Computed values

r²SCAN predicts that the (Ir_Nb + Nb_Ir) defect complex in CuAu-type NbIr (charge: 0) has a formation energy of a pair of neighbouring anti-site defects of 1.46 eV. r²SCAN predicts that Ba and Sn on each other's sites in BaSn2 in P-3m1 (charge: 0) (remark: ends as another defect, in which an exchanged atom lies far from the site that it was given) has a formation energy of a pair of neighbouring anti-site defects of 2.88 eV. r²SCAN gives the (Ta_Ti + Ti_Ta) defect complex in Ti<sub>7</sub>TaC<sub>8</sub> in Fm-3m (charge: 0) a formation energy of a pair of neighbouring anti-site defects of 0.05 eV. r²SCAN gives the (Cu_Sr + Sr_Cu) defect complex in Sr<sub>3</sub>CuIrO<sub>6</sub> in C2/c (charge: 0) (remark: ends as another defect, in which an exchanged atom lies far from the site that it was given) a formation energy of a pair of neighbouring anti-site defects of 1.68 eV.